With PBEsol, we obtain for PtSn3S8 (space group R-3m) a unit cell volume (hexagonal axes, Z = 3) of 812.2 Å³.